Calculated properties

We ran r2SCAN on Zn3La2Si (Fmmm) and found that its states at the Fermi level per eV per atom of its element (La 5d) is 1.19, its states at the Fermi level per eV per atom of its element (La 4f) is 0.092, its states at the Fermi level per eV per atom of its element (Zn 3d) is 0.011 and its states at the Fermi level per eV per atom of its element (Si 3p) is 0.14.

When Er6MnTe2 (P-62m) is calculated with r2SCAN+rVV10, the states at the Fermi level per eV per atom of its element (Er 5d) is 0.63, the states at the Fermi level per eV per atom of its element (Mn 3d) is 0.27, the states at the Fermi level per eV per atom of its element (Te 5s) is 0.005 and the states at the Fermi level per eV per atom of its element (Te 5p) is 0.035.